Calculated properties

We ran DFT (r2SCAN) on orthorhombic ScCuGe [Pnma, orthorhombic] and found that its absorption of a small sphere in water (400 to 700 nm) is 14 μm²/μm³ and its absorption of a small sphere in water (700 to 1350 nm) is 3.8 μm²/μm³.
We ran DFT (r2SCAN) on tetragonal Ta$_2$NbMo$_3$ [P4/mmm, tetragonal] and found that its absorption of a small sphere in water (400 to 700 nm) is 13 μm²/μm³ and its absorption of a small sphere in water (700 to 1350 nm) is 4.0 μm²/μm³.
We ran DFT (r2SCAN) on orthorhombic Ba$_3$Pt$_3$Zn [Cmcm, orthorhombic] and found that its absorption of a small sphere in water (400 to 700 nm) is 19 μm²/μm³ and its absorption of a small sphere in water (700 to 1350 nm) is 8.9 μm²/μm³.
When tetragonal Pd$_{12}$In$_3$Sn [P4/mmm, tetragonal] is calculated with DFT (r2SCAN), the absorption of a small sphere in water (400 to 700 nm) is 16 μm²/μm³ and the absorption of a small sphere in water (700 to 1350 nm) is 3.9 μm²/μm³.
When orthorhombic Pd$_4$SnTe [Cmcm, orthorhombic] is calculated with DFT (r2SCAN), the absorption of a small sphere in water (400 to 700 nm) is 20 μm²/μm³ and the absorption of a small sphere in water (700 to 1350 nm) is 4.5 μm²/μm³.
We ran DFT (r2SCAN) on orthorhombic TiIr$_6$Ga$_5$ [Immm, orthorhombic] and found that its absorption of a small sphere in water (400 to 700 nm) is 12 μm²/μm³ and its absorption of a small sphere in water (700 to 1350 nm) is 4.4 μm²/μm³.
When tetragonal Pd$_3$ZnIn$_2$ [P4/mmm, tetragonal] is calculated with DFT (r2SCAN), the absorption of a small sphere in water (400 to 700 nm) is 33 μm²/μm³ and the absorption of a small sphere in water (700 to 1350 nm) is 1.9 μm²/μm³.
We ran DFT (r2SCAN) on costibite cobalt antimony sulfide [Pmn2$_1$, orthorhombic] and found that its absorption of a small sphere in water (400 to 700 nm) is 8.3 μm²/μm³ and its absorption of a small sphere in water (700 to 1350 nm) is 1.4 μm²/μm³.